DFT results

formula; symmetry; system; functional; remark; result
monoclinic magnesium orthostannate; C2/m, #12; -; rigid-ion Morse (force field); -; volume per atom 11.6 Å3/atom
monoclinic CuMgP₂O₇; C2, #5; -; HSE06 hybrid DFT; -; calculated band gap 3.94 eV
monoclinic LiFe₂I₆; C2/c, #15; -; r2SCAN+U+rVV10; -; "ΔE_hull 81 meV/atom; density ρ 4.24 g/cm^3; formation energy per atom including spin-orbit coupling -0.497 eV per atom"
K2Tl2SnBr6; C2/m; -; r2SCAN+rVV10; -; "m_h* along [101] 0.67 mₑ; b-axis hole mass m_h,b 4.6 mₑ; hole mass m_h at 2 degrees from [10−1] 33 mₑ"
InSe(0001) (P6₃/mmc) covered by Si₂N₂O(110); -; -; r2SCAN+rVV10; -; "work of interfacial separation 0.427 J m⁻²; d_min (film–substrate) 2.51 Å; interfacial dipole 1.31 eV"
cubic K₄ScNp₃O₁₂; Im-3m, #229; -; r2SCAN meta-GGA; -; "ΔE_hull 22 meV/atom; cohesive energy 5.69 eV per atom; density ρ 6.17 g/cm^3; formation energy per atom including spin-orbit coupling -2.999 eV per atom"
Pm-3m LaPd3(111) on P63mc AlN(10-10); -; -; r2SCAN+rVV10; this method failed a lab check: work of separation; work of interfacial separation 2.49 J m⁻²
monoclinic CrB₂O₄; C2/c, #15; -; r2SCAN + spin-orbit coupling; -; "local orbital moment on Cr with [0.48 0 1] as the spin quantisation axis -0.027 μB; orbital moment μ_L of Cr for b-axis magnetisation -0.027 μB"
monoclinic Ge₂SeS; P2₁/m, #11; Eu on the Ge site (Eu_Ge), 2e site (0.11, 0.25, 0.37); r2SCAN+rVV10 with HSE06 band edges; -; number of unpaired spins in charge state 0 7
RbLuCuTe3; Cmcm; -; r2SCAN+rVV10; -; "plasma frequency ω_p 2.09 eV; Fermi-surface rms average of v_F 3.30 ×10⁵ m/s; figure of merit ρ_0λ 43.1 ×10⁻¹⁶ Ω m²; minimum plasma energy ħω_p 0.59 eV; Drude plasma energy (maximum over directions) 2.84 eV; ρ_0λ along the best axis 23.7 ×10⁻¹⁶ Ω m²"
YSc2InN4; Pmm2; -1% biaxial strain in the (010) plane; vdW-DF-cx; -; calculated band gap 0.71 eV
orthorhombic Ta₅Si; Cmmm, #65; -; r2SCAN meta-GGA; -; "unscreened Drude plasma frequency ħω_p 3.76 eV; lowest bare plasma energy over all polarisations 3.22 eV; position of the lowest plasmon resonance 21.74 eV; quasi-static Q_LSPR (−ε_1/ε_2) at 633 nm 0.05; opaque-surface solar absorptance α_sol 40 %; visible light transmission (VLT) through a 10 nm film 19 %"
cubic trisodium antimonate; I-43m, #217; -; PBEsol+D3(BJ); -; hole effective mass (harmonic mean over directions) 2.108 mₑ
tetragonal Ta₂MoAlN₂; P4/nmm, #129; -; PET-MAD-S 1.6 (machine-learned potential); without LO-TO splitting; top zone-centre optical mode 562 cm-1
SrTiO₃(110) covered by Hf₅Si₃(10-10); -; -; r2SCAN+rVV10; -; "d_min (film–substrate) 2.07 Å; interfacial dipole -0.19 eV"
orthorhombic Ba₃Pt₄As₄; Immm, #71; -; r2SCAN meta-GGA; -; "reflectance at 450 nm 33 %; reflectance at 550 nm 44 %; reflectance at 633 nm 48 %; reflectance at 650 nm 49 %"
CsCoZrSe3; P21/m; -; HSE06 hybrid DFT; -; calculated band gap 0.98 eV
triclinic Pd₂OF₂; P1, #1; -; r2SCAN meta-GGA; -; formation enthalpy -0.95 eV per atom
orthorhombic La₂RuN₃; Immm, #71; (103) face; r2SCAN meta-GGA; -; work function Φ 3.65 eV
monoclinic Ba₃CuAg; C2/m, #12; -; r2SCAN+rVV10; -; "Ba-5d N(E_F) per eV per Ba atom 0.97; Cu-3d N(E_F) per eV per Cu atom 0.047; Ag-4d N(E_F) per eV per Ag atom 0.023"
orthorhombic LaInTe₂; Amm2, #38; -; r2SCAN+rVV10 and r2SCAN; -; orientationally averaged clamped-ion permittivity 19.37
tetragonal CuFeBi; P4/nmm, #129; -; rVV10; doubtful; "E_MCA (positive: easy axis, negative: easy plane) -0.320 meV/atom; MAE density (easy axis if positive) -2.815 MJ/m³"
triclinic Au₃ScO₆; P-1, #2; holes; r2SCAN + spin-orbit coupling; The undoped crystal's own electrons and holes change the coefficient by 10 μV/K or more up to 10¹⁸ per cm³ at 900 K, and the second set's often at heavier doping and lower temperature too. Those values hang on the gap, and on giving electrons and holes the same relaxation time. r2SCAN usually makes a gap too narrow. HSE06 gives these bands a gap of 2.52 eV; maximum PF/τ at 300 K with a Seebeck coefficient of at least 100 μV/K in magnitude 9.1 ×10¹⁰ W/(m K² s)
triclinic Ta₄Nb₂W₅; P-1, #2; -; r2SCAN meta-GGA; -; calculated E_g^SOC 0.00 eV
cassiterite (tin(IV) oxide); -; complex of F on the O site and N on the O site (F_O–N_O); HSE06 hybrid DFT; "F_O–N_O(+6) can rearrange into a lower defect; F_O–N_O(+6) may not be converged; the host may rearrange around F_O–N_O(+6)"; magnetic moment (q = +6) 0 μB
monoclinic Tl₂AcPu₃O₁₂; C2/m, #12; -; r2SCAN+U; -; "shortest Pu–O bond length 1.83 Å; shortest Tl–O bond length 2.63 Å; shortest Ac–O bond length 2.66 Å"
tetragonal CaPtSi₃; I4mm, #107; (101) face, top layer half a layer of Ca, then Si; r2SCAN meta-GGA; -; "avg. surface energy γ_s 1.08 J m⁻²; azimuthally averaged mean surface stress (tensile > 0) 1.1 N/m"
monoclinic Hf₂NiSn; P2₁/m, #11; -; r2SCAN meta-GGA; -; "⟨q_Bader⟩(Hf) 1.45 e; ⟨q_Bader⟩(Ni) -1.67 e; ⟨q_Bader⟩(Sn) -1.24 e"
orthorhombic K₂NaThF₈; Pmmm, #47; -; HSE06 hybrid DFT; -; calculated band gap 3.95 eV
tetragonal Ba₂S₃; I4₁md, #109; -; r2SCAN+rVV10; -; energy difference ΔE (non-polar reference minus polar structure) 192 meV/atom
hexagonal TiCoGa; P-62m, #189; -; r2SCAN meta-GGA; -; "unscreened Drude plasma frequency ħω_p 2.05 eV; lowest bare plasma energy over all polarisations 1.75 eV; position of the lowest plasmon resonance 16.02 eV; opaque-surface solar absorptance α_sol 44 %; visible light transmission (VLT) through a 10 nm film 14 %; width of the photon-energy range with hyperbolic dispersion 0.00 eV"
cubic AuCu₄In; F-43m, #216; neutral vacancy on the Cu sublattice (V_Cu), periodic cell with 24 atoms; WC; -; near-Fermi-level density of states (DOS, window half-width ≈ 0.4 eV) 0.328 states/eV per atom